DFT results

Q: What does PBEsol give for Si: silicon with 1 Al and 1 F added, in charge state +1, structure 411d47?
A: The energy relative to the initial configuration is 0.31 eV.